First-principles data

Formula, Space group, Theory, States at the Fermi level [per eV per atom]
Sc8FeSn2, Immm, r2SCAN, 0.75
Zr8C4ON3, R-3m, r2SCAN, 0.22